Te₃Cl₂ (tritellurium dichloride) (C222₁) / r²SCAN+D4 / unit cell volume (20 atoms) 699.2 Å³
Ba8Pt4Sc3O18 (Pm-3m) / r²SCAN / unit cell volume (33 atoms) 547.5 Å³ / volume per atom 16.59 Å³
Ga7AlAs8 (P-4m2) / PET-OMat-S (machine-learned potential) / unit cell volume (16 atoms) 380.6 Å³
cubic BaFeO₃ / r²SCAN+U / unit cell volume (Z = 1) 62.15 Å³
BaS3 (P-421m) / LDA / unit cell volume 183.7 Å³ / number of formula units Z 2
MnFeCo₃Ni₃ (P4mm) / MEAM (force field) / unit cell volume 89.82 Å³ / number of atoms in the cell 8
KAgH2O2 (Pma2) / SevenNet-0 (machine-learned potential) / unit cell volume (12 atoms) 164.0 Å³
NiTiTe4 (P4/nbm) / r²SCAN+rVV10 / unit cell volume (12 atoms) 313.7 Å³
MgZrCo₄ (F4̄3m) / r²SCAN / unit cell volume (24 atoms) 323.8 Å³ / volume per atom 13.49 Å³
K₄Mo₂O₆S₂·3H₂O (C2/c) / r²SCAN / unit cell volume 1504 Å³ / number of atoms in the cell 92
Re₃SnS₆Se₂ (Pm) / optB88-vdW / unit cell volume 243.8 Å³ / number of formula units Z 1
ScCu₅Sn₂ (P4/mmm) / r²SCAN / unit cell volume 122.5 Å³ / number of formula units Z 1
B1 indium nitride / CHGNet 0.3.0 (machine-learned potential) / unit cell volume (8 atoms) 105.5 Å³
Sc₂Ge₂S₅ (P3̄m1) / rev-vdW-DF2 / unit cell volume (Z = 1) 185.9 Å³ / volume per atom 20.66 Å³
Be₄Si₃P₂Se₃ (P4̄m2) / r²SCAN / unit cell volume 211.0 Å³ / number of atoms in the cell 12 / volume per atom 17.58 Å³
CaInCuS₃ (Cmcm) / MACE-MPA-0 (machine-learned potential) / unit cell volume (Z = 4) 483.0 Å³
ZrHgCd (Pnma) / r²SCAN / unit cell volume (12 atoms) 254.8 Å³
Zr₄CoNi (Cmme) / r²SCAN / unit cell volume (Z = 4) 438.2 Å³
SrYGaO₄ (I4mm) / GGA-PBEsol / unit cell volume 173.7 Å³ / number of atoms in the cell 14
Sn4S3Se (R-3m) / PET-OMAD-S (machine-learned potential) / unit cell volume (hexagonal axes) 582.2 Å³ / number of formula units Z 3 / volume per atom 24.26 Å³
NbN (niobium nitride) (R3̄m) / GGA-PBE / unit cell volume (hexagonal axes) 261.1 Å³ / number of formula units Z 12
InGa₂As₃ (Imm2) / GFN1-xTB (tight binding) / unit cell volume (Z = 2) 292.7 Å³
SiSb₄Te₇ (P3̄m1) / r²SCAN+rVV10 / unit cell volume 377.5 Å³ / number of atoms in the cell 12
Sr4IrAu (P4/mmm) / SevenNet-0 (machine-learned potential) / unit cell volume (6 atoms) 211.4 Å³ / volume per atom 35.23 Å³
Ga₂PAs (R3̄m) / r²SCAN / unit cell volume (hexagonal axes) 214.0 Å³ / number of atoms in the cell 12
Ir₃Te₅Se (Cm) / PET-MAD-S 1.6 (machine-learned potential) / unit cell volume (18 atoms) 424.2 Å³ / volume per atom 23.57 Å³
D019 WIr3 (P63/mmc) / GGA-PBEsol / unit cell volume (8 atoms) 114.3 Å³
BiO(IO₃) (bismuth oxyiodate) (Pca2₁) / HSE / unit cell volume (24 atoms) 363.1 Å³
Nb5W4 (I4/mmm) / OFR2 / unit cell volume 300.5 Å³ / number of atoms in the cell 18
Al₇Si (Fm3̄m) / r²SCAN / unit cell volume (32 atoms) 499.2 Å³ / volume per atom 15.60 Å³
HfTi₂VN₄ (Cm) / MACE-MPA-0 (machine-learned potential) / unit cell volume 158.9 Å³ / number of atoms in the cell 16 / volume per atom 9.931 Å³
PbGe (F4̄3m) / PET-OMAD-S (machine-learned potential) / unit cell volume (Z = 4) 252.8 Å³